monoclinic Ni$_{2}$Y$_{2}$La (C2/c) / DFT (r2SCAN) / ω$_{p}$: 2.38 eV / RMS Fermi velocity: 2.63 ×10⁵ m/s / ρ·λ: 24.4 ×10⁻¹⁶ Ω m² / lowest free-carrier plasma energy: 2.05 eV / largest principal plasma frequency: 2.86 eV / resistivity scaling figure of merit ρλ for the best axis: 19.0 ×10⁻¹⁶ Ω m²